Calculated properties

Q: What does r2SCAN with HSE06 band edges give for a Cd self-interstitial (Cd$_\text{i}$) in CdNa$_6$Cl$_8$ (space group Fm$\bar{3}$m, cubic) (in the growth environment that most promotes this defect) (remark: further charges may be stable)?
A: The defect formation energy at the valence band maximum (q = +2) is -5.33 eV, the defect formation energy at the valence band maximum (q = +1) is -1.91 eV and the defect formation energy at the valence band maximum (q = 0) is 1.75 eV.

Task: estimate the r2SCAN with HSE06 band edges result for V on Ge's site in Pb3GeO5 (space group P21) (in the growth that favours it most) (remark: further charges may be stable).
Answer: defect formation energy at the valence band maximum (q = +1) -1.98 eV, defect formation energy at the valence band maximum (q = 0) 0.40 eV and defect formation energy at the valence band maximum (q = -1) 3.98 eV

Task: estimate the r2SCAN with HSE06 band edges result for P replacing S (PS) in silver copper sulfide (AgCuS) (space group Pnma, orthorhombic) (in the growth environment that most promotes this defect).
Answer: defect formation energy at the valence band maximum (q = 0) 1.73 eV and defect formation energy at the valence band maximum (q = -1) 1.76 eV

Q: What does r2SCAN with HSE06 band edges give for Sn replacing Bi (SnBi) in ZrZnBi$_2$O$_6$ (space group R3, rhombohedral) (Wyckoff site 3a, (x, y, z) = (0, 0, 0.5), atomic chemical potentials minimizing the defect formation energy)?
A: The defect formation energy at the valence band maximum (q = +1) is -0.98 eV, the defect formation energy at the valence band maximum (q = 0) is 2.13 eV and the defect formation energy at the valence band maximum (q = -1) is 4.12 eV.

Task: estimate the r2SCAN with HSE06 band edges result for Cu on Mg's site in Mg2C (space group Fm-3m) (in the growth that favours it most) (remark: further charges may be stable).
Answer: defect formation energy at the valence band maximum (q = -1) 2.54 eV

Task: estimate the r2SCAN with HSE06 band edges result for Fe replacing As (FeAs) in cristobalite-type boron arsenate (in the growth environment that most promotes this defect) (remark: further charges may be stable).
Answer: defect formation energy at the valence band maximum (q = -4) 23.32 eV

Task: estimate the r2SCAN with HSE06 band edges result for a Lu self-interstitial (Lu$_\text{i}$) in lutetium stannate (Lu$_2$Sn$_2$O$_7$) (space group Fd$\bar{3}$m, cubic) (in the growth environment that most promotes this defect) (remark: further charges may be stable).
Answer: defect formation energy at the valence band maximum (q = +3) -2.93 eV

Task: estimate the r2SCAN+rVV10 with HSE06 band edges result for Si replacing Ga (SiGa) in Ga$_2$Cu$_2$Te$_3$S (space group C2, monoclinic) (in the growth environment that most promotes this defect).
Answer: defect formation energy at the valence band maximum (q = +1) 0.24 eV, defect formation energy at the valence band maximum (q = 0) 1.50 eV and defect formation energy at the valence band maximum (q = -1) 2.79 eV